Simulation summary

## β-zirconium(II) iodide
r2SCAN+rVV10 results
spontaneous electric polarisation (Ps): 0.0 μC/cm²
upper bound on the polarization switching barrier: 1.1 meV per atom
upper bound on the polar well depth: 1.1 meV per atom
energy of the nonpolar reference structure relative to the polar phase: 1.1 meV per atom

## HfZrO4 in P21
r²SCAN results
spontaneous electric polarisation (Ps): 51.8 μC/cm²
upper bound on the polarization switching barrier: 27.9 meV per atom
upper bound on the polar well depth: 18.9 meV per atom
ideal polarisation reversal field (upper limit): 24.4 MV/cm
energy of the nonpolar reference structure relative to the polar phase: 18.9 meV per atom